{"formula": "MgTaCo4", "sg": "No. 216", "xc": "DFT-r2SCAN", "volume magnetization μ_0M [T]": 0.78, "electron spin polarisation at ε_F [%]": -60}
{"formula": "TiRu2RhAl2", "sg": "No. 65", "case": "+1.2% uniaxial strain parallel to [010]", "xc": "TM", "D(E) averaged from about 0.2 eV below to about 0.2 eV above E_F [states/eV per atom]": 0.389}
{"formula": "La2AuSi", "sg": "P21/m", "xc": "DFT-r2SCAN", "La 5d orbital occupancy per atom": 2.1, "occupied La 5d band centre relative to E_F [eV]": -2.09, "La 4f orbital occupancy per atom": 0.2, "occupied La 4f band centre relative to E_F [eV]": -1.70, "Au 5d orbital occupancy per atom": 9.5, "occupied Au 5d band centre relative to E_F [eV]": -5.08}
{"formula": "In5GaP2Sb4", "sg": "Cm", "xc": "PET-MAD-S 1.6 (machine-learned potential)", "compression modulus [GPa]": 49}
{"formula": "CaLa4Si3O13", "sg": "No. 173", "case": "(10-10) face, O termination above O and SiO", "xc": "DFT-r2SCAN", "surface energy γ [J/m^2]": 1.6}
{"formula": "B1 zirconium(III) nitride", "case": "platinum on the zirconium site, 1-in-27 replacement", "xc": "r2SCAN+D3(BJ)-ATM", "remark": "doubtful", "energy of substitution [eV]": 5.4}
{"formula": "rubidium fluoroborate", "sg": "No. 62", "xc": "DFT-r2SCAN", "Fröhlich α (electrons)": 6.58, "averaged LO-phonon energy E_LO [meV]": 27}
{"formula": "Ba2Pd4AuGe3", "sg": "No. 115", "xc": "DFT-r2SCAN", "free-carrier plasma energy without interband screening [eV]": 4.29, "unscreened plasma energy (minimum over polarisation directions) [eV]": 2.73, "lowest plasmon frequency [eV]": 11.86, "localized surface plasmon resonance quality factor −ε_1/ε_2 at 633 nm": 0.55, "solar-weighted absorptance of an optically thick sample [%]": 40, "T_vis of a 10 nm film [%]": 42}